Calculated properties

Zn2BeMoN4 (Pc); r2SCAN+rVV10; unit cell volume: 173.3 Å³; number of formula units Z: 2; volume per atom: 10.83 Å³
orthorhombic GaAl2BP4 (#44); DFT (PBEsol); unit cell volume (Z = 2): 288.0 Å³
cubic CaScZn4 (#216); PET-OMat-S (machine-learned potential); unit cell volume (24 atoms): 443.9 Å³
rhombohedral Sb (R-3m); DFT (PBE); unit cell volume (hexagonal axes, 6 atoms): 192.6 Å³
rhombohedral BiSb (#160); DFT (PBE); unit cell volume (hexagonal axes): 208.4 Å³; number of atoms in the cell: 6
hexagonal LaRh3Al2 (#191); rev-vdW-DF2; unit cell volume (6 atoms): 106.0 Å³
Nb2CSe2 (C2/m); HSE06+D3(BJ); unit cell volume (Z = 2): 161.1 Å³
AcAgO2 (R-3m); r2SCANh; unit cell volume (hexagonal axes): 253.9 Å³; number of formula units Z: 3
Sn5C3 (P-43m); r2SCAN+D3(BJ); unit cell volume (8 atoms): 161.1 Å³
orthorhombic Ti3Fe2BeGe3 (#59); r2SCAN+rVV10; unit cell volume (Z = 2): 251.1 Å³; volume per atom: 13.95 Å³
triclinic Zr7GeMo4O16(PO4)8 (#1); hybrid DFT (HSE06); unit cell volume: 1042 Å³; number of atoms in the cell: 68
monoclinic CdZn3SeSTe2 (#8); r2SCAN+SOC; unit cell volume: 418.8 Å³; number of atoms in the cell: 16; volume per atom: 26.17 Å³
trigonal KCoS2 (#164); DFT (r2SCAN); unit cell volume: 73.68 Å³; number of formula units Z: 1
trigonal SiC (#156); GFN1-xTB (tight binding); unit cell volume (10 atoms): 112.9 Å³
Na2GeSe3 (P21/c); r2SCAN+rVV10; unit cell volume (Z = 4): 621.4 Å³
monoclinic Cs8Cd7FeIn8F48 (#8); DFT (r2SCAN); unit cell volume: 2570 Å³; number of atoms in the cell: 144; volume per atom: 17.85 Å³
cubic TaO2 (#225); DFT (PBEsol); unit cell volume: 121.4 Å³; number of atoms in the cell: 12; volume per atom: 10.12 Å³
orthorhombic LiNiCu3 (#63); DFT (r2SCAN); unit cell volume: 225.0 Å³; number of atoms in the cell: 20
CoAgBi6 (R-3); PET-OMat-S (machine-learned potential); unit cell volume (hexagonal axes): 681.7 Å³; number of formula units Z: 3; volume per atom: 28.41 Å³
BaCr2Te4 (P2/c); DFT (r2SCAN); unit cell volume: 460.3 Å³; number of atoms in the cell: 14
Zn4SSe2Te (R3m); DFT (PBEsol); unit cell volume (hexagonal axes): 549.0 Å³; number of atoms in the cell: 24
zinc blende MnN; DFT (PBEsol); unit cell volume: 74.42 Å³; number of atoms in the cell: 8; volume per atom: 9.303 Å³
Na2LiNi3O6 (P-1); DFT (PBEsol); unit cell volume (Z = 1): 112.0 Å³; volume per atom: 9.333 Å³
trigonal TaCrN2 (#156); DFT (r2SCAN); unit cell volume (4 atoms): 47.62 Å³; volume per atom: 11.90 Å³